Simulation summary

PdPS [Pbcn, #60] by r2SCAN+rVV10 -> mean Bader charge (Pd) 0.18 e, mean Bader charge (P) 0.39 e, mean Bader charge (S) -0.57 e